Calculated properties

crystal, symmetry, theory, Sommerfeld coefficient γ in r2SCAN [mJ/(mol K²)]
TaMoN, P4/nmm, r²SCAN with the coupling to phonons, 2.29
Ti₄SiN₂, Cmcm, r²SCAN with the coupling to phonons, 11.50
Sm₃Bi₇, Immm, r²SCAN with the coupling to phonons, 23.89
Ba₃Ga₂Al₃, P6₃/mmc, r²SCAN with the coupling to phonons, 14.84